Computed values

With scattering in proportion to the density of states in r²SCAN with spin-orbit coupling, we obtain for rhombohedral SrSn$_{2}$As$_{2}$ (space group No. 166) (temperature: 600, doping: 20) a Seebeck coefficient α with DOS-proportional scattering at an n-type carrier density of 10²⁰ cm⁻³ and 600 K of -93 μV/K and a Seebeck coefficient α at 600 K for 10²⁰ cm⁻³ hole doping with relaxation time τ ∝ 1/DOS of 71 μV/K.